| Crystal | Symmetry | Method | Spectral width of the hyperbolic regime [eV] | avg. Im ε_inter for λ from 800 to 2500 nm |
|---|---|---|---|---|
| intermetallic La3Ag2Zn | P4/mmm, tetragonal | r²SCAN | 0.00 | 35 |